First-principles data

With HSE06, we obtain for cubic Mg2 Y1 (space group Fd3̄m, no. 227) a lowest Γ-point phonon frequency excluding acoustic modes (imaginary reported as negative) of 98.23 cm-1.

With r2SCAN+rVV10, we obtain for rhombohedral Bi1 Cs1 S2 (space group R3̄m, no. 166) a basal-plane hole effective mass of 0.90 m0 and a mh* along c of 1.8 m0.

Calculations on orthorhombic Ca3 Pd5 Zn6 (space group Pmmn, no. 59) with r2SCAN yield a Ca 3d partial density of states at the Fermi level per eV per Ca atom of 0.37, a Pd 4d partial density of states at the Fermi level per eV per Pd atom of 0.16 and a Zn 3d partial density of states at the Fermi level per eV per Zn atom of 0.006.

With r2SCAN+rVV10, we obtain for Ti₃Se₄(112̄0) [P6₃/m]/IrGe(101) [Pnma] a work of separation W_sep of 1.32 J/m2, a shortest interatomic distance across the interface of 2.38 Å and a work function of the film minus that of the substrate of -0.51 eV.

Calculations on orthorhombic In2 O8 P1 W1 (space group Cmmm, no. 65) with r2SCAN yield a mean atomic volume of 11.0 Å3/atom.

With vdW-DF-C09, we obtain for Mn2Se3 (space group R-3) a magnetization M of 0.00 Bohr magnetons per atom.

With r2SCAN, we obtain for a-Si₀.₆Al₀.₄O₀.₉₇₆N₀.₅₄₉ (remark: a learned potential made the glass) a static relative permittivity of 7.389.

With HSE06, we obtain for triclinic Cu2 O6 Pb1 Te1 (space group P1, no. 1) a calculated bandgap energy of 2.81 eV.